| formula | theory | calculated band-gap energy [eV] | experiment |
|---|---|---|---|
| rock-salt strontium monoxide | BLYP | 3.47 | band gap 6.0 eV (NaCl type, approximate) |